Calculated properties

Formula & Space group & Case & Method & Remark & Result \\
\hline
δ-WN & P-6m2 & B substituting for N, 12.5% B & GGA-PBEsol & - & density of states within about 0.4 eV of the Fermi level 0.435 states/eV per atom \\
I41/a BaMoO4(112) on Pnma Sb2S3(101), fit 3 & - & - & r2SCAN+rVV10 with HSE06 band edges & - & valence offset (film less substrate) -2.36 eV; conduction offset (film less substrate) 1.38 eV \\
NpK$_{3}$F$_{8}$ & I4/mmm, no. 139 & - & r²SCAN & - & net magnetic moment 0.17 μB per atom \\
BeHg$_{2}$Te$_{3}$ & Cmc2$_{1}$, no. 36 & Al atom occupying a Be lattice site (Al$_\text{Be}$), in the growth regime where the defect forms most readily & r2SCAN+rVV10 with HSE06 band edges & - & formation energy with Fermi level in mid gap 0.21 eV \\
Ga$_{5}$NiY & P4/mmm, no. 123 & - & r²SCAN & - & resistivity at 300 K (a) 14 μΩ cm; resistivity at 300 K (c) 28 μΩ cm \\
BaCaAuSb & F-43m & - & r2SCAN+rVV10 and r2SCAN & - & electron Frohlich coupling 0.298; electron polaron binding 5.3 meV; electron polaron mass 0.18 m_e; hole Frohlich coupling 0.352; hole polaron binding 6.3 meV; hole polaron mass 0.28 m_e \\
FeSbO$_{4}$ & I4$_{1}$/a, no. 88 & P = 6 GPa & HSE12 & - & calculated band gap 3.61 eV \\
NpK$_{2}$I$_{4}$Cl$_{2}$ & C2/m, no. 12 & - & r2SCAN+rVV10 & - & volume 38.2 Å³ per atom \\
Al$_{4}$AuNi$_{5}$ & P4/mmm, no. 123 & - & r²SCAN & - & colour CIELAB (L*) 75; colour CIELAB (a*) 4; colour CIELAB (b*) 5; colour CIELAB (C*) 7 \\
IrRb$_{4}$O$_{5}$ & I4, no. 79 & - & r²SCAN & - & energy above hull 26 meV/atom; cohesive energy 3.72 eV/atom; density 5.12 g/cm³; formation energy with spin-orbit coupling -1.298 eV/atom \\
Cs2I4O11 & P21/c & interstitial Cs, in equilibrium with the phases into which the crystal would decompose & r2SCAN with HSE06 band edges & further charges may be stable & formation energy with Fermi level in mid gap 2.78 eV \\
Ruddlesden-Popper Sr2SnO4 & I4/mmm & N on O's site, site 4c at 0 0.5 0 & r2SCAN with HSE06 band edges & further charges may be stable & unpaired electrons (charge +3) 2; unpaired electrons (charge +2) 1; unpaired electrons (charge 0) 1; unpaired electrons (charge -1) 0.00 \\